Within r²SCAN, ZrGe2N4 in I-42d (remark: doubtful: the cell and its end members may not have kept one structure) is found to have a mixing energy relative to Zr3N4 and Ge3N4 in the I-43d structure of 69.75 meV atom⁻¹.